Task: estimate the r2SCAN+SOC result for V2CS [R-3m].
Answer: orbital moment μ_L of V for spins parallel to the c axis -0.012 μ_B and orbital moment μ_L of V for spins parallel to the a axis -0.016 μ_B

Task: estimate the r2SCAN+SOC result for VZnSi2O6 [C2/c].
Answer: V orbital moment for magnetization along the b axis -0.025 μ_B

Q: What does r2SCAN+SOC give for CrBe2TlF8 [R-3]?
A: The orbital moment μ_L of Cr for spins parallel to the c axis is -0.027 μ_B and the orbital moment μ_L of Cr for spins parallel to the a axis is -0.027 μ_B.

Q: What does r2SCAN+SOC give for cubic CrAgCs2Cl6?
A: The orbital moment μ_L of Ag for spins parallel to the c axis is 0.004 μ_B, the orbital moment μ_L of Cr for spins parallel to the c axis is -0.022 μ_B, the orbital moment μ_L of Ag for spins parallel to the a axis is 0.000 μ_B and the orbital moment μ_L of Cr for spins parallel to the a axis is -0.022 μ_B.

Task: estimate the r2SCAN+SOC result for AlCo3Sc2 [R-3m].
Answer: orbital moment μ_L of Sc for spins parallel to the c axis -0.005 μ_B, orbital moment μ_L of Co for spins parallel to the c axis 0.065 μ_B and orbital moment μ_L of Co for spins parallel to the a axis 0.063 μ_B

Q: What does r2SCAN+SOC give for Cu4Pd4Ni [I4/mmm]?
A: The orbital moment μ_L of Ni for spins parallel to the c axis is 0.066 μ_B and the orbital moment μ_L of Ni for spins parallel to the a axis is 0.073 μ_B.

Q: What does r2SCAN+SOC give for SnNiCoTi [F-43m]?
A: The Co orbital moment for magnetization along [1 −1 1] is 0.047 μ_B, the Ni orbital moment for magnetization along [1 −1 1] is 0.007 μ_B, the Ti orbital moment for magnetization along [110] is -0.001 μ_B, the Co orbital moment for magnetization along [110] is 0.051 μ_B and the Ni orbital moment for magnetization along [110] is 0.007 μ_B.

Task: estimate the r2SCAN+SOC result for SnMnNb6 [Pm-3].
Answer: orbital moment μ_L of Nb for spins parallel to the a axis -0.008 μ_B and orbital moment μ_L of Mn for spins parallel to the a axis -0.004 μ_B

Q: What does r2SCAN+SOC give for C6H8FeKN3O10 [P2/c]?
A: The orbital moment μ_L of Fe for spins parallel to [1 0 −0.69] is 0.040 μ_B and the orbital moment μ_L of Fe for spins parallel to [1 0 0.69] is 0.030 μ_B.

Q: What does r2SCAN+SOC give for Cu5Ni4 [I4/mmm]?
A: The orbital moment μ_L of Ni for spins parallel to the c axis is 0.039 μ_B and the Ni orbital moment for magnetization along [1 −1 0] is 0.040 μ_B.

Q: What does r2SCAN+SOC give for Cr2Sr2BaO8 [C2]?
A: The Cr orbital moment for magnetization along [201] is -0.012 μ_B and the Cr orbital moment for magnetization along the b axis is -0.014 μ_B.

Task: estimate the r2SCAN+SOC result for CoCd3Ca3O8 [R-3m].
Answer: Co orbital moment for magnetization along [110] 0.055 μ_B and orbital moment μ_L of Co for spins parallel to [−0.38 0.38 1] 0.039 μ_B

Task: estimate the r2SCAN+SOC result for Co2TaMg [Fm-3m].
Answer: orbital moment μ_L of Co for spins parallel to the c axis 0.063 μ_B and orbital moment μ_L of Co for spins parallel to the a axis 0.058 μ_B

Task: estimate the r2SCAN+SOC result for Co2Fe2Y [I4/mmm].
Answer: orbital moment μ_L of Co for spins parallel to the c axis 0.065 μ_B and orbital moment μ_L of Co for spins parallel to the a axis 0.059 μ_B

Q: What does r2SCAN+SOC give for CoMnB2 [Pmc21]?
A: The Co orbital moment for magnetization along the b axis is 0.022 μ_B and the orbital moment μ_L of Co for spins parallel to the a axis is 0.011 μ_B.

Q: What does r2SCAN+SOC give for Co4Pd2Pt [Cmmm]?
A: The orbital moment μ_L of Pd for spins parallel to the a axis is 0.029 μ_B.

Q: What does r2SCAN+SOC give for Pd2Ni5Co2 [C2/m]?
A: The Co orbital moment for magnetization along the b axis is 0.076 μ_B.

Task: estimate the r2SCAN+SOC result for Co4Sr3Si4 [I-43m].
Answer: orbital moment μ_L of Co for spins parallel to the a axis 0.031 μ_B

Task: estimate the r2SCAN+SOC result for AuPt3Fe2 [P4/mmm].
Answer: orbital moment μ_L of Au for spins parallel to the c axis 0.011 μ_B

Task: estimate the r2SCAN+SOC result for Y3Fe8Ni [R-3m].
Answer: orbital moment μ_L of Ni for spins parallel to the c axis 0.048 μ_B and orbital moment μ_L of Ni for spins parallel to the a axis 0.050 μ_B

Task: estimate the r2SCAN+SOC result for Al3MnNb2 [P63/mmc].
Answer: orbital moment μ_L of Nb for spins parallel to the c axis 0.001 μ_B and orbital moment μ_L of Nb for spins parallel to the a axis 0.002 μ_B

Q: What does r2SCAN+SOC give for FeMnV2 [P4/mmm]?
A: The orbital moment μ_L of V for spins parallel to the c axis is -0.026 μ_B and the orbital moment μ_L of V for spins parallel to the a axis is -0.026 μ_B.

Q: What does r2SCAN+SOC give for Rh2Co2Fe3 [R-3m]?
A: The orbital moment μ_L of Co for spins parallel to the c axis is 0.066 μ_B and the orbital moment μ_L of Co for spins parallel to the a axis is 0.070 μ_B.

Task: estimate the r2SCAN+SOC result for VHfSe4 [C2/m].
Answer: Hf orbital moment for magnetization along the b axis -0.002 μ_B and V orbital moment for magnetization along the b axis -0.019 μ_B

Q: What does r2SCAN+SOC give for PtV3C [Pm-3m]?
A: The orbital moment μ_L of V for spins parallel to the c axis is -0.003 μ_B, the orbital moment μ_L of Pt for spins parallel to the c axis is -0.001 μ_B, the orbital moment μ_L of V for spins parallel to the a axis is 0.001 μ_B and the orbital moment μ_L of Pt for spins parallel to the a axis is 0.004 μ_B.

Q: What does r2SCAN+SOC give for Mn3Nb2Zr [P4/mmm]?
A: The orbital moment μ_L of Nb for spins parallel to the c axis is -0.027 μ_B and the orbital moment μ_L of Nb for spins parallel to the a axis is -0.027 μ_B.

Task: estimate the r2SCAN+SOC result for Cu4Pd4Fe [I4/mmm].
Answer: orbital moment μ_L of Cu for spins parallel to the c axis 0.004 μ_B, orbital moment μ_L of Pd for spins parallel to the a axis 0.016 μ_B and orbital moment μ_L of Cu for spins parallel to the a axis 0.004 μ_B

Task: estimate the r2SCAN+SOC result for Ni5Fe2V [Fmm2].
Answer: orbital moment μ_L of V for spins parallel to the a axis -0.018 μ_B and V orbital moment for magnetization along the b axis -0.016 μ_B

Task: estimate the r2SCAN+SOC result for Co4HfGe2 [P42/mnm].
Answer: orbital moment μ_L of Co for spins parallel to the c axis 0.084 μ_B and orbital moment μ_L of Co for spins parallel to the a axis 0.067 μ_B

Task: estimate the r2SCAN+SOC result for CoMn2Ti3 [P4/mmm].
Answer: orbital moment μ_L of Co for spins parallel to the c axis 0.028 μ_B

Q: What does r2SCAN+SOC give for Pt7Co [Fm-3m]?
A: The orbital moment μ_L of Co for spins parallel to the a axis is 0.044 μ_B.

Task: estimate the r2SCAN+SOC result for PtNi2 [Immm].
Answer: orbital moment μ_L of Pt for spins parallel to the a axis 0.147 μ_B